## titanium chromium gallium carbide TiCrGaC in No. 186
r²SCAN results
Vzz at the Ti nucleus: 2.56 ×10²¹ V/m²
Ti-site field-gradient asymmetry parameter: 0.02
magnitude of the Ti quadrupole coupling constant: 15.3 MHz
highest NQR transition frequency for Ti: 3.27 MHz
Vzz at the Cr nucleus: 0.85 ×10²¹ V/m²
Cr-site field-gradient asymmetry parameter: 0.86

## Lu2V2O7 in P1
r²SCAN+U results
shortest V–O bond length: 1.66 Å
shortest Lu–O bond length: 2.12 Å